Q: What does r²SCAN+rVV10 give for Cu3Y2As4 [P4mm, no. 99]?
A: The E_f is -0.7 eV atom⁻¹.

Task: estimate the HSE06 result for HgMnSr2O2Se2 [Cm, no. 8].
Answer: E_f -1.8 eV atom⁻¹

Task: estimate the r2SCAN result for InAu6Ba12 [Im-3, no. 204].
Answer: E_f -0.6 eV atom⁻¹

Q: What does LDA give for GaAl4N2Sb3 [I-4m2]?
A: The E_f is -0.3 eV atom⁻¹.

Task: estimate the r2SCAN result for La2C [Fd-3m, no. 227].
Answer: E_f -0.2 eV atom⁻¹

Q: What does r²SCAN+D3(BJ)-ATM give for Li4H2O2BrCl [Pm, no. 6] (remark: doubtful: it includes the strain energy of another functional's geometry)?
A: The E_f is -1.8 eV atom⁻¹.

Q: What does r2SCAN give for Ni15GaSi4 [P4/mmm]?
A: The E_f is -0.4 eV atom⁻¹.

Task: estimate the r2SCAN result for AlPt2Sc [Pmmm, no. 47].
Answer: E_f -1.2 eV atom⁻¹